Simulation summary

r²SCAN predicts that Mg<sub>2</sub>LaSc<sub>3</sub>Zr<sub>2</sub>O<sub>2</sub> (space group Fmmm) has a volume of the conventional unit cell of 769.9 Å³ and a number of formula units Z of 4.
GGA-PBEsol predicts that Ca4Sn2Te3Se3 (space group C2/m) (remark: doubtful: it relaxed to a cell whose proportions differ from the given one's by over 8%) has a volume of the conventional unit cell of 686.9 Å³, a number of atoms in the cell of 24 and a volume per atom of 28.62 Å³.
LDA gives Th<sub>3</sub>Fe (space group Pnma) a volume of the conventional unit cell (Z = 4) of 394.9 Å³ and a volume per atom of 24.68 Å³.
Stillinger-Weber (force field) gives CdHg<sub>2</sub>Se<sub>3</sub> (space group Cmc2<sub>1</sub>) a volume of the conventional unit cell of 671.9 Å³ and a number of formula units Z of 4.
PET-OMAD-S (machine-learned potential) gives magnesium metastannate (MgSnO<sub>3</sub>) (space group Cmcm) a volume of the conventional unit cell (20 atoms) of 217.1 Å³.
r²SCAN+D3(BJ) gives ordered Cd<sub>0.5</sub>Zn<sub>0.5</sub>Se (space group P3m1) a volume of the conventional unit cell of 100.6 Å³, a number of atoms in the cell of 4 and a volume per atom of 25.16 Å³.
optPBE-vdW gives Y<sub>3</sub>AsS<sub>2</sub> (space group P-3m1) a volume of the conventional unit cell (6 atoms) of 135.3 Å³ and a volume per atom of 22.55 Å³.
r²SCAN+U+rVV10 gives LiTl<sub>2</sub>VCl<sub>6</sub> (space group C2/m) a volume of the conventional unit cell of 479.4 Å³ and a number of formula units Z of 2.